At the DFT-r2SCAN level, NiZnAl4 (P4/mcc) (spin-orbit: if heavy) shows a r2SCAN resistivity of a square wire of width 8 nm at room temperature, including any spin-orbit correction of 21.7 micro-ohm cm.
At the DFT-r2SCAN level, Y3ScPt12 (P4/mmm) shows a N(E_F) including spin-orbit coupling of 0.74 per eV per atom and an atomisation energy per atom including spin-orbit effects of 5.90 eV per atom.
At the r²SCAN+U level, Bi2MoSbO8 (Cmmm, #65) shows an incompressibility of 156 GPa.
According to DFT-r2SCAN, CsK2Ag3P2 (R-3m, #166) has a r²SCAN energy gap without spin-orbit interaction of 1.26 eV.
According to DFT-r2SCAN, V3C2 (Cmcm, #63) (remark: metallic, and in good metals electrons carry most of the heat) has a bulk/shear modulus ratio of 1.67, a longitudinal sound velocity v_L of 9.25 km s⁻¹, a S-wave velocity V_S of 5.34 km s⁻¹, an average sound speed v_avg of 5.93 km s⁻¹, a Debye temp. of 827 K and a κ_min of 2.4 W m-1 K-1.
At the r²SCAN+rVV10 level, Sr6PN (C2/m) shows a volume of 39 Å^3/atom.
According to DFT-r2SCAN, Li2CeMgSe4 (P2/m, #10) has a vib. free energy (50 K) of 27 meV per atom, a vib. free energy (100 K) of 22 meV per atom, a vib. free energy (200 K) of 1 meV per atom, a vib. free energy (298 K) of -32 meV per atom, a vib. free energy (600 K) of -176 meV per atom and a vib. free energy (1000 K) of -426 meV per atom.
According to DFT-r2SCAN, MgCd3SeSTe2 (Pm, #6) (remark: without LO-TO splitting) has a highest phonon wavenumber at q = 0 (without LO–TO splitting) of 303 cm-1.
According to DFT-r2SCAN, Zr3C2N(0001) surface (P-3m1, #164) (outermost layer half a plane of N, subsurface Zr) has a work function Φ of 4.8 eV.
At the DFT-r2SCAN level, FeTiTaO6 (P42nm, #102) shows a magnetization M of 0.0 μB per atom.
According to DFT-r2SCAN, C11b TaNi2 has a λ_e-ph of 0.31, a Σλ_ν/λ for the three lowest phonon branches (ν = 1–3) of 49 %, a SC transition temperature (Tc) of 0.00 K, an anisotropic T_c of 0.00 K, an electronic heat capacity coefficient renormalised by electron-phonon coupling of 3.6 mJ/(K² mol of formula units) and a Fermi-level density of states g(E_F) summed over spin of 0.39 per eV per atom.
According to r²SCAN+U+rVV10, Tl2BaMoBr8 (P2/m, #10) has a magnetic moment on the thallium atom of -0.08 μ_B and a magnetic moment on the molybdenum atom of 2.15 μ_B.